Computed values

When Fe$_{2}$PoBr$_{8}$ [C2/m] is calculated with DFT-HSE06, the size of the largest magnetic moment inside any iron atomic sphere is 3.49 μB.

When CoSi [Immm] is calculated with DFT-PBEsol, the atomic volume is 11 Å³/atom.

We ran DFT-r2SCAN on NaGe2N3 [Cmc21] and found that its electron Fröhlich coupling constant is 0.726, its electron polaron binding energy is 60 meV, its electron-polaron mass m$_{pol}$ is 0.32 m_0, its hole–LO-phonon Fröhlich coupling α$_{h}$ is 2.26, its polaronic binding energy of a hole is 191 meV and its polaron-renormalised hole mass is 4.1 m_0.

We ran DFT (LDA) on sodium iron sulfide (NaFeS$_{2}$) [C2/m] (remark: not the ground state; doubtful) and found that its E$_{f}$ is -0.8 eV atom⁻¹.

When a crystalline V$_{3}$AlN$_{4}$ electrode on Al$_{2}$O$_{3}$ is calculated with DFT-r2SCAN (remark: a learned potential made the glass), the metal work function after separation from the dielectric is 3.206 eV and the ideal work of separation with unrelaxed surfaces is 1.646 J m-2.

We ran r²SCAN+rVV10 on magnesium mercury cadmium selenide (MgHg$_{2}$Cd$_{2}$Se$_{5}$) [I-4m2] and found that its frequency of the highest phonon mode is 313 cm-1 and its highest long-wavelength LO phonon frequency ω$_{LO}$ is 313 cm-1.

When Ga3AlN3P [R3m] is calculated with HLE17, the harmonic average of the effective mass of holes over crystal directions is 0.378 m_0.

When RhSi$_{2}$O(PO$_{4}$)$_{3}$ [P321] is calculated with DFT-r2SCAN, the average phonon frequency of the Rh atoms is 254 cm-1, the average phonon frequency of the Si atoms is 610 cm-1, the average phonon frequency of the P atoms is 648 cm-1 and the average phonon frequency of the O atoms is 548 cm-1.

We ran DFT-r2SCAN on SrSiN$_{2}$ [I-42d] (in the SrGeN$_{2}$ lattice) and found that its lowest q = 0 optical phonon frequency ν$_{opt}$ (minus sign if imaginary) is 109.8 cm-1.

When intermetallic Mg$_{2}$HfSn [P4/mmm] is calculated with DFT-r2SCAN, the ε′(633 nm) is 0.55 and the Im(ε) at 633 nm is 17.

We ran DFT-r2SCAN on lanthanum gold arsenide (LaAu$_{4}$As) [F-43m] and found that its density of states at the Fermi level with spin-orbit coupling is 0.06 per eV per atom.

When the (111) face of CsCl-type ruthenium monosilicide [Pm-3m] (top layer a half layer of Si, then Ru) is calculated with DFT-r2SCAN, the displacement of surface silicon atoms away from the middle of the slab is -0.21 angstrom.

We ran r²SCAN+U+rVV10 on KCo$_{2}$SbCl$_{8}$ [R-3] and found that its ab-plane hole mass is 6.8 m_0 and its hole mass parallel to the c-axis is 8.3 m_0.

When sulfur [C2/c] (+1.5% (100) biaxial strain) is calculated with TPSSh, the theoretical band gap is 3.0 eV. Measurements on unstrained S (orthorhombic, Fddd) find a band gap of 2.6 eV.

When thorium copper silicide (ThCu$_{2}$Si$_{2}$) [I4/mmm] is calculated with DFT-r2SCAN, the net magnetization is 0.0 μB per atom.

We ran DFT-r2SCAN on Th$_{4}$N$_{2}$Bi$_{2}$SO [C222] (+1.5% (100) biaxial strain) and found that its strain energy per atom is 5.011 meV/atom and its average in-plane normal stress (+ tensile, − compressive) is 2.345 GPa.

We ran DFT-r2SCAN on a neutral sulfur-site vacancy (V$_{S}$) in PdAsS [P2$_{1}$3] (in the sulfur-rich limit) and found that its unrelaxed formation energy E$_{f}$ is 1.91 eV and its change in total magnetization is 0.0 μB.

We ran DFT-r2SCAN on a chlorine-on-tellurium substitution (Cl$_{Te}$) in zinc-blende ZnTe (remark: the host may rearrange around Cl_Te(-1)) and found that its ε(-1/+1) − E$_{v}$ is 1.45 eV.

We ran rev-vdW-DF2 on Cu$_{2}$AuAsSe$_{4}$ [I-42m] and found that its electronic density of states near the Fermi level (within about 0.4 eV) is 0.356 states/eV per atom.

When ScTiO [P4/nmm] is calculated with DFT-r2SCAN, the E$_{f}$ is -2.1 eV atom⁻¹.

When rubidium promethium protactinium sulfide (Rb$_{2}$Pm$_{2}$PaS$_{6}$) [C2/m] is calculated with r²SCAN+rVV10, the effective mass of holes in the a direction is 18 m_0 and the hole effective mass along [010] is 26 m_0.

We ran r²SCAN+U on Cs2Cu3CoF10 [P-1] and found that its avg. Bader vol. (Cs) is 33.8 Å³, its avg. Bader vol. (Cu) is 10.2 Å³, its avg. Bader vol. (Co) is 9.0 Å³ and its avg. Bader vol. (F) is 14.0 Å³.

When bismuth phosphide (BiP$_{5}$) [P2$_{1}$/m] is calculated with DFT-r2SCAN, the reflectivity at 450 nm is 48 %, the reflectivity at 550 nm is 51 %, the reflectivity at 633 nm is 51 % and the reflectivity at 650 nm is 51 %.

We ran r²SCAN+rVV10 on intermetallic La$_{2}$Rh$_{3}$Bi$_{5}$ [Cmc2$_{1}$] and found that its E$_{f}$ is -0.6 eV atom⁻¹.